DFT results

Formula & Symmetry & Theory & Remark & Result & experimental value \\
\hline
CrAs & #194 & r2SCAN+rVV10 & - & largest atom-resolved magnetic moment 2.80 Bohr magnetons; magnetization 0.00 T; absolute spin polarisation at the Fermi level 0.00 %; E(lowest non-FM order) − E(FM) -31.8 meV per magnetic atom & CrAs (MnP type, Pnma): ordered moment 1.7 μB (for Cr, double-helical magnetic order); CrAs (zincblende, F-43m): saturation magnetisation 0.704 T \\
SrCuZn(PO₄)₂ & #2 & r2SCAN & the magnetic order is undecided & largest atom-resolved magnetic moment 0.71 Bohr magnetons; magnetization 0.00 T; E(lowest non-FM order) − E(FM) 0.0 meV per magnetic atom & - \\
CuFeRh₄O₈ & #216 & r2SCAN+U & - & largest atom-resolved magnetic moment 3.74 Bohr magnetons; magnetization 0.38 T; E(lowest non-FM order) − E(FM) 3.7 meV per magnetic atom & - \\
CsCuNpSe₂S & #63 & r2SCAN & the magnetic order is undecided & largest atom-resolved magnetic moment 3.03 Bohr magnetons; magnetization 0.21 T; E(lowest non-FM order) − E(FM) 0.0 meV per magnetic atom & - \\
Sr₄O₃ & #129 & r2SCAN & - & largest atom-resolved magnetic moment 0.07 Bohr magnetons; magnetization 0.00 T; absolute spin polarisation at the Fermi level 24 %; E(lowest non-FM order) − E(FM) 8 meV per magnetic atom & - \\
Fe2SnGe & P-3m1 & r2SCAN & the magnetic order is undecided & largest atom-resolved magnetic moment 2.67 Bohr magnetons; magnetization 0.50 T; absolute spin polarisation at the Fermi level 11 %; E(lowest non-FM order) − E(FM) -2 meV per magnetic atom & - \\
Co₂P₂O₇ & #12 & r2SCAN & - & largest atom-resolved magnetic moment 2.58 Bohr magnetons; magnetization 0.00 T; E(lowest non-FM order) − E(FM) -3.2 meV per magnetic atom & - \\
CrSbO₄ & #109 & r2SCAN+U & - & largest atom-resolved magnetic moment 2.41 Bohr magnetons; magnetization 0.00 T; E(lowest non-FM order) − E(FM) -9 meV per magnetic atom & - \\
Fe2CoNi3 & Cmmm & r2SCAN & - & largest atom-resolved magnetic moment 3.05 Bohr magnetons; magnetization 1.74 T; absolute spin polarisation at the Fermi level 46 %; E(lowest non-FM order) − E(FM) 99 meV per magnetic atom & - \\
MoS2-type ReN₂ & #194 & r2SCAN & - & largest atom-resolved magnetic moment 0.26 Bohr magnetons; magnetization 0.00 T; absolute spin polarisation at the Fermi level 0.00 %; E(lowest non-FM order) − E(FM) -8 meV per magnetic atom & - \\
Zn₂FeScO₅ & #55 & r2SCAN+U & - & largest atom-resolved magnetic moment 3.84 Bohr magnetons; magnetization 0.00 T; E(lowest non-FM order) − E(FM) -149 meV per magnetic atom & - \\
LuY₇Mo₈F₄₈ & #148 & r2SCAN+U & the magnetic order is undecided & largest atom-resolved magnetic moment 1.76 Bohr magnetons; magnetization 0.00 T; E(lowest non-FM order) − E(FM) -1 meV per magnetic atom & - \\